Simulation summary

| Crystal | Method | Cell volume (Z = 4) [Å³] | Volume per atom [Å³] |
|---|---|---|---|
| fluorite-type PtIn₂ | rVV10 | 280.3 | 23.36 |